DFT results

| compound | symmetry | method | result |
|---|---|---|---|
| Cs2Pt2B | I4/mmm | DFT (r2SCAN) | conventional cell volume (Z = 2) 381.7 Å³ |
| FeCrSiO<sub>5</sub> | C2/c, monoclinic | r2SCAN+U | conventional cell volume 353.0 Å³; number of atoms in the cell 32 |
| BaCuTiS<sub>3</sub> | Cmcm, orthorhombic | DFT (r2SCAN) | unit cell volume 492.5 Å³; number of atoms in the cell 24; volume per atom 20.52 Å³ |
| GaIn<sub>3</sub>As<sub>4</sub> | P2/m, monoclinic | HSEsol | cell volume V 172.5 Å³; number of formula units Z 1 |